DFT results

r²SCAN gives Cs2BaCd2O4 (C2/m) a mean net atomic charge of Cs from Bader analysis of 0.80 e, a mean net atomic charge of Ba from Bader analysis of 1.53 e, a mean net atomic charge of Cd from Bader analysis of 1.05 e and a mean net atomic charge of O from Bader analysis of -1.31 e. r²SCAN gives Fe5Pd2Pt5 (C2/m, #12) a mean net atomic charge of Fe from Bader analysis of 0.69 e, a mean net atomic charge of Pd from Bader analysis of -0.11 e and a mean net atomic charge of Pt from Bader analysis of -0.65 e. r²SCAN gives Ce2Co15Al2 (R-3m) a mean net atomic charge of Ce from Bader analysis of 1.39 e, a mean net atomic charge of Co from Bader analysis of -0.39 e and a mean net atomic charge of Al from Bader analysis of 1.56 e. r²SCAN+U gives barium hexaferrite (BaFe12O19) (P6_3/mmc, #194) a mean net atomic charge of Ba from Bader analysis of 1.61 e, a mean net atomic charge of Fe from Bader analysis of 1.89 e and a mean net atomic charge of O from Bader analysis of -1.28 e. r²SCAN gives C3Ca4N2Ni3 (C2/m, #12) a mean net atomic charge of Ca from Bader analysis of 1.40 e, a mean net atomic charge of Ni from Bader analysis of -0.21 e, a mean net atomic charge of C from Bader analysis of -0.49 e and a mean net atomic charge of N from Bader analysis of -1.75 e. r²SCAN predicts that Ag3PdSn4Sr2 (P-4m2, #115) has a mean net atomic charge of Sr from Bader analysis of 1.43 e, a mean net atomic charge of Pd from Bader analysis of -0.78 e, a mean net atomic charge of Ag from Bader analysis of -0.58 e and a mean net atomic charge of Sn from Bader analysis of -0.09 e. r²SCAN gives Ba2Ge6Pd (P-3m1, #164) a mean net atomic charge of Ba from Bader analysis of 1.29 e, a mean net atomic charge of Pd from Bader analysis of -0.62 e and a mean net atomic charge of Ge from Bader analysis of -0.33 e. r²SCAN predicts that Ti3Zn4Ga2 (C2/m) has a mean net atomic charge of Ti from Bader analysis of 1.17 e, a mean net atomic charge of Zn from Bader analysis of -0.51 e and a mean net atomic charge of Ga from Bader analysis of -0.72 e. r²SCAN predicts that MnZn6 (R-3m, #166) has a mean net atomic charge of Mn from Bader analysis of 0.48 e and a mean net atomic charge of Zn from Bader analysis of -0.08 e. r²SCAN+rVV10 predicts that Na2Pu2Se6U (C2/m, #12) has a mean net atomic charge of Na from Bader analysis of 0.86 e, a mean net atomic charge of U from Bader analysis of 1.98 e, a mean net atomic charge of Pu from Bader analysis of 1.72 e and a mean net atomic charge of Se from Bader analysis of -1.19 e. r²SCAN+rVV10 gives Rb2SbTl (P2_1/m, #11) a mean net atomic charge of Rb from Bader analysis of 0.72 e, a mean net atomic charge of Tl from Bader analysis of -0.26 e and a mean net atomic charge of Sb from Bader analysis of -1.18 e. r²SCAN gives Ru2TiAl (P4/mmm) a mean net atomic charge of Ru from Bader analysis of -1.70 e, a mean net atomic charge of Ti from Bader analysis of 1.46 e and a mean net atomic charge of Al from Bader analysis of 1.94 e.